rhombohedral sodium monosulfide in R3m, #160 / HSE06 / calculated band gap: 3.31 eV
orthorhombic Cu2SiO3 in Cmc21, #36 / HSE06 / calculated band gap: 2.96 eV
RbBiTe2 in R-3m / HSE06 / calculated band gap: 1.60 eV
orthorhombic K2AuOI in Imma, #74 / GGA-PBE / calculated band gap: 1.50 eV
MnS2 in Pa-3 / WC / calculated band gap: 0.00 eV
monoclinic Ba2Sr4N3H3 in C2/m, #12 / DD-r2SCANH with spin-orbit coupling / calculated band gap: 2.84 eV
rhombohedral LiGeBr3 in R3c, #161 / HSE06 / calculated band gap: 3.89 eV
orthorhombic PtGeS in Pca21, #29, spin-paired calculation / r2SCAN+rVV10 / calculated band gap: 1.08 eV
NaLaAlF7 in P21 / r2SCANh / calculated band gap: 8.94 eV
cubic Sb4Si3S12 in P23, #195 / HSE06 / calculated band gap: 1.49 eV
CsNi(CN)2Cl in I4/mmm / r²SCAN / calculated band gap: 2.13 eV
CsLi2Cl3 in Pbcn / r2SCAN+rVV10 / calculated band gap: 6.20 eV
BaLaAgCl6 in P3 / HSE06 / calculated band gap: 5.30 eV
orthorhombic RbAgTe in Pnma, #62 / HSE06+D3 / calculated band gap: 1.55 eV
trigonal LaGaBr in P-3m1, #164 / r2SCAN+rVV10 / calculated band gap: 0.00 eV
zinc-blende ZnSe in F-43m, #216, -1% [001] uniaxial strain / HSE06@PBE / calculated band gap: 2.35 eV [lab value: unstrained ZnSe (zincblende, F-43m): band gap 2.7 eV (298 K)]
trigonal GeSSe in P3m1, #156, -0.5% [0001] uniaxial strain / LDA / calculated band gap: 0.00 eV
monoclinic Si3O5(OH)2 in C2, #5, start: r²SCAN / GW (G0W0@r2SCAN) / calculated band gap: 9.74 eV
orthorhombic K2PdAs2 in Cmcm, #63, start: r²SCAN / GW (G0W0@r2SCAN) / calculated band gap: 1.27 eV
orthorhombic BiHfTaO6 in Pna21, #33 / r²SCAN / calculated band gap: 3.96 eV
Th2PON in P3m1 / HSE06 / calculated band gap: 1.98 eV
hexagonal lanthanum sulfobromide in P63mc, #186 / HSE06 / calculated band gap: 4.39 eV
rhombohedral Mg5ZnSe6 in R3, #146 / HSE06@PBE / calculated band gap: 3.19 eV
rhombohedral Li8CeO6 in R-3, #148 / HSE06 / calculated band gap: 4.59 eV